| Compound | Functional | Remark | Result |
|---|---|---|---|
| Nb3Os/Ge(110) stack | r²SCAN with HSE06 band edges | this method failed its lab check | Ec − EF at the interface 0.60 eV; EF − Ev at the interface 0.06 eV |
| P-3m1 Ta2C(01-11) on Fm-3m GeTe(100) | r²SCAN+rVV10 with HSE06 band edges | this method failed a lab check: a barrier's change between two metals on one substrate | Ec − EF at the interface 0.28 eV; EF − Ev at the interface 0.00 eV |
| Pm-3m ZrRu(110)/Ia-3 Gd2O3(110) | r²SCAN+rVV10 with HSE06 band edges | this method failed a lab check: a barrier's change between two metals on one substrate; 4f levels left out | Ec − EF at the interface 1.46 eV; EF − Ev at the interface 3.93 eV |
| Pm-3m YbHg(111)/F-43m AlSb(111)A, lattice match 3 | r²SCAN+rVV10 with HSE06 band edges | this method failed a lab check: a barrier's change between two metals on one substrate | Ec − EF at the interface 1.07 eV; EF − Ev at the interface 0.489 eV |
| P6/mmm TaB2(10-11)/F-43m ScNiBi(110) | r²SCAN+rVV10 with HSE06 band edges | this method failed a lab check: a barrier's change between two metals on one substrate | Ec − EF at the interface 0.18 eV; EF − Ev at the interface 0.02 eV |
| Nb on CdTe(110) | r²SCAN with HSE06 band edges | this method failed a lab check: a barrier's change between two contacts on one III–V crystal; this method failed a lab check: a barrier's change between two nitrides or other such compounds on Si or Ge | Ec − EF at the interface -0.18 eV; EF − Ev at the interface 1.42 eV |
| Rh(111) on HfSiO4(101) (zircon structure) | r²SCAN+rVV10 with HSE06 band edges | - | Ec − EF at the interface 4.22 eV |